DFT results

When calcium thioaluminate [I422] is calculated with PET-OMat-S (machine-learned potential), the elastic stiffness c44 is 22.96 GPa, the Poisson's ratio (Hill) is 0.270, the isotropic aggregate V_P is 5.371 km s⁻¹, the transverse sound velocity v_t of the polycrystalline aggregate is 3.015 km s⁻¹ and the Debye temperature from elastic constants is 354.9 K.
When RuLaCa₂O₆ [Pc] is calculated with r2SCAN, the stiffness matrix element C11 is 220 GPa, the stiffness matrix element C12 is 124 GPa, the stiffness matrix element C13 is 90.2 GPa, the stiffness matrix element C22 is 223 GPa, the stiffness matrix element C23 is 84.0 GPa and the stiffness matrix element C33 is 231 GPa.